- diamond cubic silicon, In-Sb pair (In_Si–Sb_Si): HSE Eb (isolated defects minus complex) for EF at the VBM 0.46 eV, Eb (isolated defects minus complex) for EF at midgap 0.60 eV, Eb (isolated defects minus complex) for EF at the CBM 0.60 eV, Eb (isolated defects minus complex) for neutral pair from neutral constituents 1.61 eV
- monoclinic ZrO2 (P21/c), Cl on O's site next to interstitial F: PBE0 (remark: F_i(+1) can rearrange into a lower defect; F_i can rearrange into a lower defect) Eb (isolated defects minus complex) for (Cl_O–F_i)^{2+} from Cl_O^{+} + F_i^{+} 1.92 eV
- cubic scandia (Ia-3), Al-vacancy pair (Al_Sc–v_Sc): HSE Eb (isolated defects minus complex) for (Al_Sc–v_Sc)^{0} from Al_Sc^{0} + v_Sc^{0} 0.43 eV, Eb (isolated defects minus complex) for (Al_Sc–v_Sc)^{3-} from Al_Sc^{0} + v_Sc^{3-} -0.16 eV
- 4H-silicon carbide, Ti-vacancy pair (Ti_Si–v_Si): HSE (remark: Ti_Si–v_Si(+1) can rearrange into a lower defect; Ti_Si–v_Si can rearrange into a lower defect; v_Si can rearrange into a lower defect) Eb (isolated defects minus complex) for (Ti_Si–v_Si)^{+} from Ti_Si^{0} + v_Si^{0} + h⁺ -0.02 eV
- monoclinic HfO2 (P21/c), S on O's site next to Si on Hf's site: PBE0 (remark: S_O–Si_Hf(+4) has rearranged away from the named sites; a level of S_O–Si_Hf may be missing) Eb (isolated defects minus complex) for (S_O–Si_Hf)^{4+} from S_O^{4+} + Si_Hf^{0} 3.63 eV
- InGaZnO4 (P2/m), F on O's site next to Si on Ga's site, an ordered alloy: r²SCAN Eb (isolated defects minus complex) for (F_O–Si_Ga)^{2+} from F_O^{+} + Si_Ga^{+} -0.30 eV
- beta-silicon nitride, Hf-Hf pair (Hf_Si–Hf_Si): r²SCAN (remark: some electrons of Hf_Si–Hf_Si(-3) may be the host's own; some electrons of Hf_Si(-2) may be the host's own) Eb (isolated defects minus complex) for (Hf_Si–Hf_Si)^{3-} from Hf_Si^{2-} + Hf_Si^{-} -0.07 eV
- HfZrO4 (Pc), La on Hf's site next to Ta on Hf's site, an ordered alloy: r²SCAN (remark: the host may rearrange around La_Hf–Ta_Hf(+2); the host may rearrange around La_Hf(+1)) Eb (isolated defects minus complex) for (La_Hf–Ta_Hf)^{2+} from La_Hf^{+} + Ta_Hf^{+} -0.03 eV
- wurtzite zinc oxide (P6_3mc), Ga-Na pair (Ga_Zn–Na_Zn): PBE0 (remark: a level of Na_Zn may be missing) Eb (isolated defects minus complex) for (Ga_Zn–Na_Zn)^{0} from Ga_Zn^{+} + Na_Zn^{-} 0.56 eV
- β-gallium(III) oxide (C2/m), Fe-S pair (Fe_Ga–S_O): r²SCAN Eb (isolated defects minus complex) for (Fe_Ga–S_O)^{2+} from Fe_Ga^{0} + S_O^{2+} 0.15 eV, Eb (isolated defects minus complex) for (Fe_Ga–S_O)^{0} from Fe_Ga^{0} + S_O^{0} 0.04 eV, Eb (isolated defects minus complex) for (Fe_Ga–S_O)^{-} from Fe_Ga^{-} + S_O^{0} 0.21 eV
- 2H-aluminum nitride, S-Sc pair (S_N–Sc_Al): HSE Eb (isolated defects minus complex) for (S_N–Sc_Al)^{+} from S_N^{+} + Sc_Al^{0} 0.02 eV, Eb (isolated defects minus complex) for (S_N–Sc_Al)^{0} from S_N^{0} + Sc_Al^{0} 0.43 eV
- rutile germania, Sb-vacancy pair (Sb_Ge–v_Ge): HSE (remark: v_Ge(-4) may not be converged; v_Ge can rearrange into a lower defect) Eb (isolated defects minus complex) for (Sb_Ge–v_Ge)^{3-} from Sb_Ge^{+} + v_Ge^{4-} 1.85 eV